Q: What does PBEsol on HSE06 bands+SOC give for Sc2InN3 in P-3m1, No. 164?
A: The in-plane (ab) hole mobility at room temperature is 274.5 cm2/V·s, the hole mobility parallel to c at room temperature is 112.5 cm2/V·s, the average hole mobility in the strained plane at room temperature is 274.5 cm2/V·s and the 300 K hole mobility in the direction normal to the strained plane is 112.5 cm2/V·s.